Simulation summary

* Ti2NbTe6 in C2/m: HSE06 computed bandgap 0.00 eV
* Ti-Pd-Au compound Ti6PdAu in Pm-3: PBEsol, Reuss's bound at 300 K Reuss-averaged bulk modulus at 300 K (PBEsol) 145.2 GPa
* Gd-Fe-Co compound Gd2FeCo2 in Immm: r²SCAN magnetic moment on the gadolinium atom 7.42 Bohr magnetons, magnetic moment on the iron atom -2.76 Bohr magnetons, magnetic moment on the cobalt atom -1.52 Bohr magnetons
* HfSi2GeO8 in Immm: r²SCAN mean atomic volume 9.4 Å3/atom
* CsBiMgBr6 in P312: r²SCAN+rVV10 B 13.4 GPa
* La3ScO6 (lanthanum scandium oxide) in Cmc21: r²SCAN formation energy relative to the convex hull 62 meV/atom, E_coh 6.98 eV/atom, ρ 5.68 g cm⁻³
* La-Rh-Ir compound LaRh2Ir in R-3m: r²SCAN mean atomic volume 18.3 Å3/atom
* Mg-Ag-Ga compound MgAg2Ga in P4/mmm: r²SCAN closest Ag–Ga contact distance 2.86 Å, closest Mg–Ag contact distance 2.86 Å
* hexagonal GaInO3, +1.5% shear strain between [0001] and [11-20]: r²SCAN+D4 εs 11.6
* selenium dioxide in P212121: r²SCAN+rVV10 11 component of the elastic stiffness tensor in Voigt notation 89.0 GPa, 12 component of the elastic stiffness tensor in Voigt notation 0.1 GPa, 13 component of the elastic stiffness tensor in Voigt notation 3.2 GPa, 22 component of the elastic stiffness tensor in Voigt notation 33.5 GPa, 23 component of the elastic stiffness tensor in Voigt notation 21.9 GPa, 33 component of the elastic stiffness tensor in Voigt notation 70.1 GPa
* Ta2NbN3 (tantalum niobium nitride) in P-6: PET-OMat-S (machine-learned potential) C44 188.9 GPa, νH 0.256, longitudinal wave speed cL in a polycrystal 6.711 km/s, transverse wave speed cT in a polycrystalline solid 3.845 km/s, θD^el 561.0 K
* Sc2SnO (scandium tin oxide) in Pnma: r²SCAN 44 component of the elastic stiffness tensor in Voigt notation 37.6 GPa, 55 component of the elastic stiffness tensor in Voigt notation 33.4 GPa, 66 component of the elastic stiffness tensor in Voigt notation 48.8 GPa
* MgCdO2 (magnesium cadmium oxide) in Cm: r²SCAN powder d_eff 8.46 pm/V, maximum second-order NLO coefficient d for co-polarized fundamental and SH waves 14.1 pm/V, nonlinear optical Miller delta δM 0.339 pm/V
* Hf3Si2 (hafnium silicide), (101) surface slab, about 8 Å thick, with Ta for the outermost Hf: r²SCAN work function φ 4.02 eV
* HgBeSe2 (mercury beryllium selenide) in Pna21: r²SCAN compression modulus 63 GPa
* KTl2NbSe4 (potassium thallium niobium selenide) in I-42m: PET-MAD-S 1.6 (machine-learned potential) minimum optical phonon frequency ω_min at the Γ point (imaginary modes negative) 31.35 1/cm